{"compound": "hexagonal FeInO3", "method": "PBE with spin-orbit coupling in second variation", "orbital moment of the most magnetic atom in PBE [μB]": 0.033}